Q: What does r2SCAN meta-GGA give for calcium copper germanide (CaCu2Ge2) in No. 139?
A: The permittivity at 633 nm (ε1) is 1.7 and the permittivity at 633 nm (ε2) is 8.7.

Task: estimate the r2SCAN meta-GGA result for the Y-Au-Zn compound Y2Au3Zn in No. 69.
Answer: permittivity at 633 nm (ε1) -8.6 and permittivity at 633 nm (ε2) 12

Task: estimate the r2SCAN meta-GGA result for europium iridium germanide (EuIr2Ge2) in No. 139.
Answer: permittivity at 633 nm (ε1) 2.7 and permittivity at 633 nm (ε2) 14

Task: estimate the r2SCAN meta-GGA result for copper nickel telluride (CuNi2Te4) in No. 227.
Answer: permittivity at 633 nm (ε1) -1.5 and permittivity at 633 nm (ε2) 14